Computed values

rhombohedral Y₅Sc₃As₈ (R3̄m) by optPBE-vdW => unit-cell volume (hexagonal axes, Z = 3) 1124 Å³
monoclinic Li₃AlGa₂O₆ (Cm) by PBEsol => unit-cell volume (Z = 2) 253.4 Å³, volume per atom 10.56 Å³